First-principles data

## zinc-blende InP, interstitial Co diffusion, singly positive, unpaired electrons: 2
DFT (r2SCAN) results
remark: The search reached its limit of time before it had tried every likely hop, so a lower path is likelier than usual
three-dimensional diffusion barrier: 0.51 eV

## LuSbS (I4/mmm)
MACE-MPA-0 (machine-learned potential) results
elastic constant C44: 19.97 GPa
isotropic Poisson ratio (VRH): 0.280
polycrystalline P-wave velocity: 3.687 km s⁻¹
isotropic aggregate VS: 2.037 km s⁻¹
θD from the mean sound velocity: 236.6 K

## La5Au4Ga (P4/mmm)
DFT (r2SCAN) results
C11: 93.8 GPa
C12: 53.3 GPa
C13: 56.3 GPa
C33: 91.8 GPa
C44: 21.2 GPa
C66: 24.7 GPa

## Cs2TiI4 (Fmmm)
r2SCAN+U+rVV10 results
me*: 5.60 m₀

## NaTlTcCl6 (P-31c)
r2SCAN+rVV10 results
electric field gradient (EFG) Vzz at sodium nuclei: 0.37 ×10²¹ V/m²
EFG asymmetry parameter η at the Na site: 0.01
Na quadrupolar coupling constant CQ (absolute value): 0.930 MHz
highest Na NQR frequency: 0.465 MHz
electric field gradient (EFG) Vzz at thallium nuclei: -1.42 ×10²¹ V/m²
EFG asymmetry parameter η at the Tl site: 0.06

## La2Rh5GaB2 (P4/mbm)
DFT (r2SCAN) results
La 5d electron count per atom (filled states): 2.2
band center ε_5d − EF of occupied La states: -3.52 eV
La 4f electron count per atom (filled states): 0.3
band center ε_4f − EF of occupied La states: -2.50 eV
Rh 4d electron count per atom (filled states): 8.2
band center ε_4d − EF of occupied Rh states: -2.84 eV

## La4RuPd (C2/c)
DFT (r2SCAN) results
Pd quadrupolar coupling constant CQ (absolute value): 196 MHz
highest Pd NQR frequency: 56.9 MHz

## EuNi4B (P6/mmm)
DFT (r2SCAN) results
⟨q_Bader⟩(Eu): 1.31 e
⟨q_Bader⟩(Ni): -0.25 e
⟨q_Bader⟩(B): -0.31 e